Calculated properties

At the PBEsol+DMFT level, a (10-10) slab of Ga3Co2Ti3 (space group P-62m, no. 189) (thickness t = 11.4 Å) shows an electronic heat capacity coefficient γ of 13.680 mJ/(mol K²).